C₁₁H₁₂N₂O₂ in P1̄, triclinic by r²SCAN+rVV10 → density of states effective mass for electrons 6.1 m_0, conduction-band effective DOS at room temperature 3.7e+20 cm^-3, energy separation to the next conduction band 0.11 eV, mh 4.7 m_0, hole density-of-states effective mass 7.8 m_0, valence band effective density of states Nv at room temperature 5.5e+20 cm^-3
Cm4Rh3Cu in Pmm2 by r2SCAN → Vzz at the Cu nucleus 4.71 ×10²¹ V/m², ηQ(Cu) 0.29, Cu quadrupolar coupling magnitude 25.0 MHz, highest nuclear quadrupole resonance frequency of copper 12.7 MHz
CsLaMgSe₃ in Cmcm, orthorhombic by r²SCAN+rVV10 → E above hull 24 meV/atom, cohesive energy per atom 4.35 eV/atom, crystal density 4.39 g/cm3
K2P2S6 in Immm by r²SCAN+rVV10 → E above hull 0.0 meV/atom, cohesive energy per atom 3.54 eV/atom, crystal density 2.19 g/cm3
GeSiC₂ in P3m1, trigonal by r2SCAN → lattice parameter a 3.154 Å, c-axis lattice parameter 21.35 Å, crystal density 4.503 g/cm3, mean nearest-neighbour distance 1.864 Å
BaSr3Ag in Pm-3m by r2SCAN → shear elastic modulus 8.9 GPa, modulus of elasticity 22.5 GPa, Poisson ratio 0.26, crystal density 3.29 g/cm3, bulk modulus (K) 15.8 GPa, elastic anisotropy index Aᵁ 0.06
ThAs₈O₁₈ in C2/c, monoclinic by r2SCAN → electron mass parallel to the b-axis 3.8 m_0, effective mass of electrons at an angle of 14° to [101̄] 13 m_0, effective mass of electrons at an angle of 12° to [101] 17 m_0
CaLaCrTiO₆ (100) surface in P2₁, monoclinic by r²SCAN+U → E_surf 1.36 J/m2
HfZrRh₂As₂ in P4̄m2, tetragonal by PET-OMat-S (machine-learned potential) → VRH shear modulus G 53.04 GPa, Young's modulus E in the Hill approximation 141.2 GPa, elastic stiffness coefficient c11 219.0 GPa, elastic stiffness coefficient c12 86.85 GPa, elastic stiffness coefficient c13 113.5 GPa, elastic stiffness coefficient c33 191.6 GPa
La2ScIr4Ge3 in P-4m2 by r2SCAN → occupation n_5d per La atom 2.1, lanthanum 5d band centre (filled states only, Fermi level at zero) -2.82 eV, occupation n_4f per La atom 0.2, lanthanum 4f band centre (filled states only, Fermi level at zero) -2.10 eV, occupation n_3d per Sc atom 1.8, scandium 3d band centre (filled states only, Fermi level at zero) -2.51 eV
GeSi15 in P1 by HSE06 → computed electronic band gap Eg with SOC included 1.11 eV
LiTa3O8 in C2/c, interstitial Li by DD-RSH-CAM (remark: further charges may be stable) → E_ZPL (hole capture, initial charge 0) 5.67 eV, structural relaxation energy after a defect of charge 0 captures a hole 0.72 eV, average vibrational quantum for hole capture by a center of charge 0 101 meV, Huang–Rhys factor (lower bound) for hole capture in the 0 charge state 7.1, classical hole capture barrier (q = 0) 8.55 eV, peak photon energy emitted if hole capture by the 0 charge state is radiative 4.95 eV
ZnPd₅As in P4/mmm, tetragonal by r2SCAN (remark: without LO-TO splitting) → highest optical phonon frequency at Γ 238 cm^-1
Sc₂ZrAl in I4/mmm, tetragonal by r2SCAN → spectral position of the reflectivity minimum 440 nm, reflectance R(λ_dip) 48 %
Lu₂MnO₄ in Pbca, orthorhombic by r²SCAN+U → crystal density 9.04 g/cm3
La₂CrN₄ in Pnma, orthorhombic by r2SCAN → computed minimum vertical gap between the valence and conduction bands 1.79 eV